r²SCAN+rVV10 gives Cl6CsCuI2 (P-1) a Cu spin moment magnitude (with SOC) of 0.27 μB and a net spin magnetisation including spin-orbit coupling of 0.20 μB per formula unit. r²SCAN+U gives BrCCe4Cl2I2 (C2/m) a Ce spin moment magnitude (with SOC) of 1.01 μB and a net spin magnetisation including spin-orbit coupling of 0.00 μB per formula unit. r²SCAN+U predicts that Br4Cs2NpO2 (C2/m) has a Np spin moment magnitude (with SOC) of 0.76 μB and a net spin magnetisation including spin-orbit coupling of 0.93 μB per formula unit. DFT (r2SCAN) predicts that U2NpHfN4 (P2/m) has a Np spin moment magnitude (with SOC) of 2.55 μB. r²SCAN+U+rVV10 predicts that Br5IMoRb2 (I4mm) has a Mo spin moment magnitude (with SOC) of 1.59 μB. r²SCAN+rVV10 predicts that C32H16CuF12N8Sb2 (P-1) has a Cu spin moment magnitude (with SOC) of 0.60 μB and a net spin magnetisation including spin-orbit coupling of 0.86 μB per formula unit. r²SCAN+rVV10 predicts that BaCs2Se7U2 (I4/mmm) has a U spin moment magnitude (with SOC) of 1.17 μB. DFT (r2SCAN) gives CeCuSn (P63/mmc) a Ce spin moment magnitude (with SOC) of 1.00 μB and a net spin magnetisation including spin-orbit coupling of 1.03 μB per formula unit.